Computed values

| Compound | Symmetry | Case | Functional | Remark | Result |
|---|---|---|---|---|---|
| LaCu2Al2 | I4/mmm | - | DFT (r2SCAN) | - | avg. Bader vol. (La) 22.5 Å³; avg. Bader vol. (Cu) 21.5 Å³; avg. Bader vol. (Al) 14.7 Å³ |
| Nb2FePtSn2 | I-42d | - | DFT (r2SCAN) | - | C11 277 GPa; C12 123 GPa; C13 115 GPa; C33 279 GPa; C44 71.4 GPa; C66 60.9 GPa |
| AcI2Br | Cmcm | - | r²SCAN+rVV10 | - | bromine 4p band centre (filled states only, valence band top at zero) -1.94 eV |
| Hg5Te4Se(10-11) slab | R3m | a half layer of Hg termination above Te, Hg and Se | r²SCAN+rVV10 | - | workfunction 4.18 eV |
| Ag2CdI4 | I-42m | - | r²SCAN and r²SCAN+rVV10 | - | highest LO frequency of the IR-active modes 153 cm-1 |
| La2WN4 | Aea2 | elements: metals | DFT (r2SCAN) | - | minimum site-exchange energy of two unlike atoms 4.84 eV |
| cubic perovskite CsYbF3 | Pm-3m | holes | HSE06+SOC | The holes are so heavy that they may hop rather than move in bands, which the calculation assumes | S at carrier concentration 1e+18 cm⁻³ and T = 600 K 899 uV/K; S at carrier concentration 1e+19 cm⁻³ and T = 600 K 704 uV/K; S at carrier concentration 1e+20 cm⁻³ and T = 600 K 505 uV/K; S at carrier concentration 1e+21 cm⁻³ and T = 600 K 307 uV/K |
| Ti2MoRu | P4/mmm | - | DFT (r2SCAN) | - | zz component of the Ti electric-field-gradient tensor in its principal axis system 0.16 ×10²¹ V/m²; (Vxx − Vyy)/Vzz at the Ti site 0.00; size of the Ti NMR quadrupolar coupling CQ 0.966 MHz; highest Ti NQR frequency 0.207 MHz; zz component of the Mo electric-field-gradient tensor in its principal axis system 2.36 ×10²¹ V/m²; (Vxx − Vyy)/Vzz at the Mo site 0.00 |
| tetragonal SrHfO3 | I4/mcm | Al_Hf defect | r²SCAN with HSE06 band edges | further charges may be stable; The perfect crystal gains by a distortion that a defect or a carrier set off in another calculation, so it is probably unstable at 0 K, and these numbers are for the undistorted form | zero-phonon line energy E_ZPL for capture of an electron by the defect with charge 0 4.58 eV; relaxation energy for electron capture in charge state 0 1.21 eV; average vibrational quantum for electron capture by a centre of charge 0 54 meV; lower limit on the Huang–Rhys factor for electron capture by a center of charge 0 22.4; classical ΔEb for nonradiative electron capture at charge 0 2.36 eV; luminescence band maximum for radiative capture of an electron by the defect with charge 0 3.37 eV |
| In3GaS4 | Cm | +2% biaxial strain in the (100) plane | r²SCAN+D3(BJ) | - | distance from In to its farthest first-shell neighbor 2.773 Å; perpendicular strain ε⊥ along the (100) normal -1.458 % |
| InSnMoO6 | P4_2nm | - | r²SCAN+U | - | V/N 12.0 A^3/atom |
| Fm-3m Mg2Si(111) deposited on F-43m BeTe(110) | - | - | r²SCAN+rVV10 | - | W_sep 0.39 J m-2; minimum distance across the interface d_min 2.33 Å; interface dipole -0.69 eV |